DFT results

Sr2AgP2O8 (space group C2/m)
functional: r2SCAN
calculated band gap: 0.79 eV

Zn2CsAsH2 (space group Cmcm)
functional: r2SCAN
field gradient Vzz (H): -0.48 ×10²¹ V/m²
field gradient's asymmetry (H): 0.31
quadrupole coupling size (H): 0.033 MHz
highest NQR line (H): 0.027 MHz

Au2Pd4La2Ge (space group I4/mmm)
functional: r2SCAN
mean Bader charge (La): 1.68 e
mean Bader charge (Pd): -0.53 e
mean Bader charge (Au): -0.78 e
mean Bader charge (Ge): 0.33 e

Sn3Ba (space group P63/mmc)
functional: r2SCAN
resistivity times mean free path along worst axis: 52.5 ×10⁻¹⁶ Ω m²